{"compound": "barium gold gallium silicide (Ba₂Au₄Ga₃Si)", "space_group": "P-4m2, No. 115", "method": "r2SCAN meta-GGA", "bulk resistivity times mean free path along the axis where the product is largest [×10⁻¹⁶ Ω m²]": 56.2}
{"compound": "Ho4NiB14", "space_group": "P4/mnc", "method": "r2SCAN meta-GGA", "bulk resistivity times mean free path along the axis where the product is largest [×10⁻¹⁶ Ω m²]": 48.2}
{"compound": "Ca2PtZn4Ga3", "space_group": "P-4m2", "method": "r2SCAN meta-GGA", "bulk resistivity times mean free path along the axis where the product is largest [×10⁻¹⁶ Ω m²]": 23.3}
{"compound": "intermetallic ThAl", "space_group": "Cmcm, No. 63", "method": "r2SCAN meta-GGA", "bulk resistivity times mean free path along the axis where the product is largest [×10⁻¹⁶ Ω m²]": 44.8}
{"compound": "calcium platinum gallium germanide (Ca₂Pt₃Ga₄Ge)", "space_group": "P-4m2, No. 115", "method": "r2SCAN meta-GGA", "bulk resistivity times mean free path along the axis where the product is largest [×10⁻¹⁶ Ω m²]": 41.6}
{"compound": "intermetallic Pd₃AuGa", "space_group": "P-1, No. 2", "method": "r2SCAN meta-GGA", "bulk resistivity times mean free path along the axis where the product is largest [×10⁻¹⁶ Ω m²]": 13.1}